| compound | symmetry | functional | result |
|---|---|---|---|
| copper selenide Cu2Se3 | Pnma | r²SCAN+rVV10 | volume of the unit cell (Z = 4) 395.2 Å³; volume per atom 19.76 Å³ |
| Mg-Ta-In compound Mg2TaIn | P4/mmm | PET-OMat-S (machine-learned potential) | unit-cell volume (Z = 1) 78.91 Å³ |
| Sn2SSe3 | P-3m1 | PBE+D3 | cell volume V 311.6 Å³; number of formula units Z 2; volume per atom 25.96 Å³ |
| AlB2-type ZrB2 | - | hybrid DFT (HSE06) | cell volume V (3 atoms) 30.46 Å³; volume per atom 10.15 Å³ |
| Hg-Zn-Pb compound HgZn2Pb | F-43m | DFT (LDA) | volume of the conventional unit cell 327.6 Å³; number of atoms in the cell 16 |
| TaPt2 | Cmcm | optPBE-vdW | volume of the conventional unit cell 199.4 Å³; number of atoms in the cell 12 |
| Al3O3(BO3) | P-3 | r²SCAN+rVV10 | conventional cell volume (20 atoms) 174.8 Å³ |
| MgZn3O4 | Pm | SevenNet-0 (machine-learned potential) | conventional cell volume 197.9 Å³; number of formula units Z 2 |
| Sn2Ge2SeTe3 | Pm | rev-vdW-DF2 | unit cell volume 232.7 Å³; number of formula units Z 1; volume per atom 29.09 Å³ |
| KRb2InF4 | Pm | DFT (r2SCAN) | cell volume 172.4 Å³; number of atoms in the cell 8 |
| Pt-Pd-Ni compound Pt4PdNi | Cmmm | MACE-MPA-0 (machine-learned potential) | volume of the unit cell 182.8 Å³; number of atoms in the cell 12 |
| InPd4BiSb2 | P1 | DFT-PBEsol | unit-cell volume 327.0 Å³; number of formula units Z 2; volume per atom 20.44 Å³ |
| LiCrSe2 | Fd-3m | DFT (r2SCAN) | unit-cell volume (64 atoms) 1179 Å³ |
| indium gallium arsenide InGa4As5 | I-4 | DFT-PBEsol | conventional cell volume 473.8 Å³; number of formula units Z 2 |
| Sn2Ge2TeO | P4mm | MACE-MPA-0 (machine-learned potential) | unit-cell volume 141.6 Å³; number of atoms in the cell 6 |
| ordered AlSiTe0.5Se0.5 | P2/m | DFT (LDA) | unit-cell volume 294.1 Å³; number of atoms in the cell 12 |
| CaCu5-type LaCu5 | P6/mmm | DFT-PBEsol | unit cell volume 90.94 Å³; number of formula units Z 1; volume per atom 15.16 Å³ |
| NH4P | P-1 | r²SCAN+D4 | cell volume (Z = 2) 128.2 Å³ |
| molybdenum iron boride MoFe2B4 | Immm | SevenNet-0 (machine-learned potential) | cell volume V 116.7 Å³; number of atoms in the cell 14; volume per atom 8.337 Å³ |
| YPb3 | Pm-3m | DFT (LDA) | volume of the unit cell (Z = 1) 105.7 Å³ |
| U-Pt compound UPt3 | P63/mmc | PET-OMat-S (machine-learned potential) | unit-cell volume (Z = 2) 143.8 Å³; volume per atom 17.97 Å³ |
| copper beryllium oxide Cu2BeO3 | P-4m2 | DFT (r2SCAN) | unit cell volume (Z = 2) 112.1 Å³ |
| ordered Sn0.5Ge0.5 | P2/c | DFT (LDA) | conventional cell volume 87.84 Å³; number of atoms in the cell 4 |
| HfO2 | P42/nmc | DFT (r2SCAN) | unit cell volume (6 atoms) 65.61 Å³ |